## Mg₂SnGeN₄ [Pc]
PBEsol results
unit cell volume: 205.4 Å³
number of formula units Z: 2

## GeTaCSn [P3m1]
PBEsol results
volume of the unit cell (8 atoms): 147.2 Å³

## NaMn₁₆O₃₂ [Pm]
r²SCAN+U results
conventional cell volume: 545.4 Å³
number of atoms in the cell: 49

## SiTe4 [R-3m]
PBE+D3 results
cell volume (hexagonal axes, Z = 3): 409.6 Å³
volume per atom: 27.31 Å³

## Sr₅Au₆ [Cmmm]
r2SCAN results
unit cell volume (Z = 2): 629.9 Å³
volume per atom: 28.63 Å³

## ordered Zn₁.₅Cd₀.₅GaNO₂ [P1]
PET-MAD-S 1.6 (machine-learned potential) results
unit cell volume (12 atoms): 147.7 Å³

## Hf₃Al₃C₅ [P6₃/mmc]
r2SCAN results
volume of the unit cell: 261.1 Å³
number of atoms in the cell: 22

## bcc Fe [Im-3m]
PBEsol results
cell volume V (2 atoms): 21.89 Å³

## Rb₂KPbBr₆ [P2₁/c]
r²SCAN+rVV10 results
volume of the unit cell: 740.8 Å³
number of atoms in the cell: 20
volume per atom: 37.04 Å³

## Ba₃GaAlSn₂ [Imm2]
r2SCAN results
unit cell volume (Z = 2): 497.7 Å³
volume per atom: 35.55 Å³

## B2 cobalt monosilicide
r2SCAN results
volume of the unit cell: 21.09 Å³
number of formula units Z: 1

## Sc2Ge2S5 [P-3m1]
LDA results
unit cell volume (9 atoms): 174.3 Å³

## SrAg₂F₁₁ [I4/mcm]
r2SCAN results
unit cell volume (56 atoms): 865.8 Å³

## CoPtNi₂ [P4/mmm]
SevenNet-0 (machine-learned potential) results
volume of the conventional unit cell: 48.77 Å³
number of atoms in the cell: 4

## ordered CdSe₀.₅Te₀.₅ [R3m]
r2SCAN results
cell volume (hexagonal axes, 12 atoms): 384.0 Å³

## Ta3Nb4Ru6 [R-3m]
PBEsol results
unit cell volume (hexagonal axes, 39 atoms): 618.6 Å³

## C15 MgCu₂
PBEsol results
conventional cell volume: 335.3 Å³
number of atoms in the cell: 24
volume per atom: 13.97 Å³

## Ti5MoN6 [C2/m]
r2SCAN results
unit cell volume (Z = 2): 230.8 Å³

## TiNb₂Al₉ [P3̄m1]
r2SCAN results
unit-cell volume (Z = 1): 187.0 Å³

## Ca2PdAu [Cmmm]
HSE06 results
unit cell volume: 186.3 Å³
number of formula units Z: 2

## GaAl₄P₃As₂ [R3m]
HSE06 results
cell volume V (hexagonal axes): 643.6 Å³
number of formula units Z: 3
volume per atom: 21.45 Å³

## A-type Y2O3 [P-3m1]
r2SCAN results
unit cell volume: 67.75 Å³
number of formula units Z: 1

## Ag9Cu [P4/mmm]
MACE-MPA-0 (machine-learned potential) results
unit cell volume (10 atoms): 174.3 Å³

## Ni4CuSn2Sb [I4/mmm]
HSE06 results
unit cell volume: 262.3 Å³
number of atoms in the cell: 16

## 39R-SiC [R3m]
PBEsol results
unit cell volume (hexagonal axes, 78 atoms): 807.4 Å³

## RbBr₂F [P4/mmm]
r2SCAN results
volume of the conventional unit cell: 119.4 Å³
number of atoms in the cell: 4

## galenobismutite (PbBi₂S₄)
r²SCAN+rVV10 results
unit cell volume: 697.5 Å³
number of atoms in the cell: 28

## ThAu2 [P6/mmm]
r2SCAN results
cell volume (3 atoms): 68.19 Å³

## FeCuAsI [P4/nmm]
r²SCAN+rVV10 results
unit cell volume (8 atoms): 183.3 Å³

## Fe₆Cu₃PdIr₂ [P4/mmm]
PBEsol results
cell volume V: 145.4 Å³
number of atoms in the cell: 12

## NaPrCu₂F₈ [I422]
r2SCAN results
unit cell volume (Z = 2): 313.9 Å³

## KPd₄Tl₆ [I4̄2m]
r2SCAN results
volume of the conventional unit cell: 535.7 Å³
number of atoms in the cell: 22
volume per atom: 24.35 Å³